First-principles data

formula; symmetry; method; remark; result
CsLi2TlTiO4; Ima2; r2SCAN+rVV10; -; conventional cell volume (36 atoms) 560.2 Å³
Mg2Sn3O8; C2/m, No. 12; rigid-ion Morse (force field); -; cell volume (Z = 2) 324.6 Å³
Ba2Sr2Bi2S; I4/mmm, No. 139; PET-OMat-S (machine-learned potential); -; "cell volume V 574.7 Å³; number of formula units Z 2"
NaCuO2; C2/m, No. 12; r2SCAN+U; -; volume of the conventional unit cell (Z = 2) 90.72 Å³
Sr2MnSi3; Pnnm, No. 58; DFT-PBE; -; volume of the conventional unit cell (24 atoms) 550.1 Å³
Y2MgS3; P-3m1, No. 164; DFT-r2SCAN; -; cell volume V (Z = 1) 120.7 Å³
InBN2; R3m, No. 160; PET-OMAD-S (machine-learned potential); -; unit cell volume (hexagonal axes, 12 atoms) 125.7 Å³
α-ThSi2-type CaSi2; -; DFT-PBEsol; -; unit cell volume (12 atoms) 240.3 Å³
SrMgO2; I4_1/amd, No. 141; rigid-ion Morse (force field); -; unit cell volume (Z = 4) 217.1 Å³
RhSc2AlS6; R-3, No. 148; DFT-HSE06; -; "conventional cell volume (hexagonal axes) 564.1 Å³; number of formula units Z 3"
YPSe; P2_1/m, No. 11; DFT-r2SCAN; -; cell volume (6 atoms) 128.0 Å³
LaAuIn5; P4/mmm; HISS+SOC; -; "cell volume V 176.9 Å³; number of formula units Z 1; volume per atom 25.27 Å³"
Hf2TiPt3Zn3; Cmcm, No. 63; DFT-r2SCAN; -; "unit-cell volume 594.7 Å³; number of formula units Z 4"
Ga2Se3; Cmc21; HSE06+D3(BJ); -; "volume of the conventional unit cell 444.8 Å³; number of formula units Z 4"
FeIr2; Immm, No. 71; DFT-r2SCAN; -; "unit cell volume 81.36 Å³; number of formula units Z 2; volume per atom 13.56 Å³"
Fe3CuNi2Ge2; Fmmm, No. 69; DFT-PBEsol; -; cell volume (32 atoms) 363.5 Å³
W3Si4; I4/mmm, No. 139; DFT-r2SCAN; -; "unit cell volume 192.4 Å³; number of atoms in the cell 14"
CrO3; R3m, No. 160; DFT-PBE; -; unit cell volume (hexagonal axes, 12 atoms) 219.2 Å³
RuFeP2; Pmc2_1, No. 26; SevenNet-0 (machine-learned potential); doubtful: it relaxed to a cell whose proportions differ from the given one's by over 8%; conventional cell volume (Z = 2) 100.1 Å³
CaB2C6; P6/mmm, No. 191; DFT-r2SCAN; -; "conventional cell volume 103.2 Å³; number of atoms in the cell 9; volume per atom 11.47 Å³"
SnPbGe6Te8; Cm, No. 8; PET-OMat-S (machine-learned potential); -; cell volume (Z = 2) 959.9 Å³
Ru2Pt; Immm, No. 71; DFT-PBE; -; cell volume V (Z = 2) 86.19 Å³
antiperovskite Ba3SnO; -; LAK; -; "volume of the conventional unit cell 170.4 Å³; number of atoms in the cell 5"
Mn2Fe2CoAl2; I4/mmm; DFT-r2SCAN; -; "unit cell volume 179.9 Å³; number of atoms in the cell 14"
RuNiGaMg; Pmmm; r2SCAN+rVV10; -; "unit-cell volume 52.80 Å³; number of formula units Z 1"
Na2IrAs; Cmcm, No. 63; DFT-r2SCAN; -; "cell volume V 334.1 Å³; number of atoms in the cell 16"
Li2Ge2Br3Cl3; R3, No. 146; DFT-r2SCAN; -; "unit-cell volume (hexagonal axes) 824.1 Å³; number of formula units Z 3"
AgAuO2; C2/m, No. 12; DFT-r2SCAN; -; cell volume (Z = 2) 116.1 Å³
PtB2O4; C2/c, No. 15; vdW-DF2; -; "cell volume V 274.8 Å³; number of atoms in the cell 28"
BaGe; Cmcm; DFT-r2SCAN; -; "unit cell volume 264.8 Å³; number of atoms in the cell 8; volume per atom 33.10 Å³"
Cu2AsF; P4_122, No. 91; r2SCAN+rVV10; -; "volume of the conventional unit cell 354.9 Å³; number of atoms in the cell 16"
KNdTe2; R-3m, No. 166; SevenNet-l3i5 (machine-learned potential); -; conventional cell volume (hexagonal axes, 12 atoms) 458.5 Å³